Computed values

RaSbO2At (No. 63) / r2SCAN shifted to the HSE06 gap with spin–orbit coupling / a-axis refractive index at 589 nm: 2.24 / RI at 589 nm (along b): 2.22 / refractive index at 589 nm for light polarized along c: 2.28
ZnVP2O7 (No. 2) / r2SCAN+U shifted to the HSE06 gap / n(589 nm) nearly ⊥ ab: 1.73 / n(589 nm) at 25° from the b axis: 1.75 / n(589 nm) at 16° from the a axis: 1.77
V3(PO4)2 (No. 2) / r2SCAN+U shifted to the HSE06 gap / n(589 nm) at 50° from c: 1.78 / n(589 nm) at 17° from the b axis: 1.80 / n(589 nm) at 42° from c: 1.81
Cm2Br3 (C2/m) / r2SCAN+rVV10 shifted to the HSE06 gap / n(589 nm) at 11° from c: 2.45 / RI at 589 nm (along b): 2.74 / n(589 nm) at 39° from the a axis: 2.72